Simulation summary

## ZrTi2S3Se3 (Cm, #8)
rev-vdW-DF2 results
conventional cell volume: 386.8 Å³
number of formula units Z: 2
volume per atom: 21.49 Å³

## Zn3Ni2F14 (R-3, #148)
r2SCAN+rVV10 results
unit cell volume (hexagonal axes, 57 atoms): 657.2 Å³